Calculations on delta-Sb2Te with r²SCAN+rVV10 yield a unit cell volume (Z = 3) of 286.1 Å³. With r²SCAN, we obtain for orthorhombic BaAg2Bi2 (Cmmm) a unit-cell volume (20 atoms) of 600.0 Å³. Calculations on Ba2Ce2O5 (Ima2) with r²SCAN yield a unit cell volume of 720.7 Å³ and a number of formula units Z of 4. Calculations on tetragonal ZrGa2Al (I-4m2) with PBEsol yield a unit cell volume (8 atoms) of 135.8 Å³. Calculations on trigonal CsScMnBr6 (P312) with r²SCAN yield a conventional cell volume (Z = 1) of 341.1 Å³ and a volume per atom of 37.90 Å³. Calculations on cubic CaAuBi with r²SCAN+rVV10 yield a conventional cell volume (Z = 4) of 323.8 Å³. With PBEsol, we obtain for MgNiO2 (Pmmm) a unit cell volume (Z = 1) of 35.88 Å³. With r²SCAN, we obtain for rhombohedral TcFe12 (R-3) a unit cell volume (hexagonal axes, Z = 3) of 466.0 Å³. Calculations on tetragonal Na3SbS4 (P-421c) with RPBE yield a cell volume V (16 atoms) of 417.4 Å³. With r²SCAN, we obtain for Pd8As2P (C2/m) a unit cell volume of 332.6 Å³ and a number of formula units Z of 2. Calculations on rhombohedral AlBP2 (R3m) with r²SCAN yield a volume of the conventional unit cell (hexagonal axes, 12 atoms) of 192.0 Å³. Calculations on orthorhombic KAuSe (Cmcm) with SevenNet-l3i5 (machine-learned potential) yield a unit cell volume of 390.6 Å³ and a number of formula units Z of 4. With HSE06, we obtain for hexagonal LiAl2B6 (P6/mmm) a conventional cell volume (Z = 1) of 74.71 Å³. With r²SCAN+U, we obtain for Mn(AsF6)2 (R-3) a unit cell volume (hexagonal axes, 45 atoms) of 590.9 Å³ and a volume per atom of 13.13 Å³. Calculations on orthorhombic Zr2NbGe2 (Immm) with r²SCAN yield a unit-cell volume (10 atoms) of 188.4 Å³. With optB88-vdW, we obtain for monoclinic MgHfNbC (P2/m) a unit-cell volume (Z = 2) of 136.8 Å³. Calculations on orthorhombic SrRhNi (Imma) with SevenNet-0 (machine-learned potential) yield a cell volume (12 atoms) of 221.1 Å³ and a volume per atom of 18.43 Å³. With r²SCAN+rVV10, we obtain for rhombohedral LiZr3Te6 (R-3) a cell volume (hexagonal axes, 30 atoms) of 862.2 Å³. Calculations on cubic K3BiO3 (I-43m) with HSE06+D3 yield a cell volume of 1153 Å³ and a number of atoms in the cell of 56. With r²SCAN, we obtain for monoclinic Ag8HgV7F48 (P2_1/m) a cell volume (128 atoms) of 1900 Å³ and a volume per atom of 14.84 Å³. With LDA, we obtain for TeN2 (Fd-3m) a volume of the conventional unit cell (Z = 8) of 612.7 Å³ and a volume per atom of 25.53 Å³. With RPBE, we obtain for monoclinic KEuGeS4 (P2_1) a cell volume V of 413.4 Å³ and a number of atoms in the cell of 14. With HSE06, we obtain for monoclinic Tl3SbS3 (Cm) a unit-cell volume of 468.6 Å³ and a number of formula units Z of 2. With vdW-DF3-opt2, we obtain for tetragonal Ca2Ti2O5 (P4/mmm) a conventional cell volume (9 atoms) of 108.6 Å³. With r²SCAN+rVV10, we obtain for monoclinic KGeAsTe3 (P2_1/m) a unit cell volume of 385.1 Å³ and a number of formula units Z of 2. With r²SCAN+U, we obtain for rhombohedral La2CuFeO6 (R-3) a cell volume (hexagonal axes, 30 atoms) of 353.7 Å³. With LDA, we obtain for Zn2PBr (P3m1) a cell volume of 88.91 Å³ and a number of formula units Z of 1. Calculations on RbRuAs (P4/nmm) with r²SCAN+rVV10 yield a cell volume of 189.1 Å³ and a number of formula units Z of 2. Calculations on ilmenite-type zinc metatitanate with HSE06 yield a volume of the unit cell (hexagonal axes, 30 atoms) of 309.3 Å³ and a volume per atom of 10.31 Å³. Calculations on Ba2SrPbHf4O12 (I4/mmm) with r²SCAN yield a conventional cell volume (Z = 2) of 566.8 Å³. Calculations on tetragonal Ta4Al5 (I4/mmm) with PBEsol yield a volume of the unit cell of 291.2 Å³ and a number of atoms in the cell of 18. With vdW-DF2, we obtain for B2 YAg a cell volume V (2 atoms) of 51.56 Å³.